DFT results

Q: What does PET-OMAD-S+D3(BJ) (machine-learned potential) give for BaSrCa4P2Bi2 [No. 107] (remark: without LO-TO splitting)?
A: The maximum zone-center phonon frequency (no LO-TO splitting) is 356 cm^-1.

Q: What does r²SCAN give for Pd2LaSi2 [No. 139] (remark: without LO-TO splitting)?
A: The maximum zone-center phonon frequency (no LO-TO splitting) is 357 cm^-1.

Q: What does r²SCAN give for triclinic WO3 [No. 2] (remark: without LO-TO splitting)?
A: The maximum zone-center phonon frequency (no LO-TO splitting) is 1075 cm^-1.

Q: What does SevenNet-l3i5 (machine-learned potential) give for AlZn3Ni4 [No. 139] (remark: without LO-TO splitting)?
A: The maximum zone-center phonon frequency (no LO-TO splitting) is 301 cm^-1.